Calculated properties

Compound, Space group, Functional, Modulus of rigidity (G) [GPa], Young's modulus E [GPa]
monoclinic Ge1 S5 Sc5, "C2/m, monoclinic", r2SCAN, 58, 142